- HfPm2Rb2Te6 (C2/m): r²SCAN+rVV10 shifted to the HSE06 gap refractive index at 589 nm normal to the ab plane 2.71, refractive index along the a axis at 589 nm 3.54, n_b(589 nm) 3.64
- LaCaKCl6 (P-31c): HSE06 calculated minimum direct band gap 6.66 eV, calculated E_g (with SOC) 6.50 eV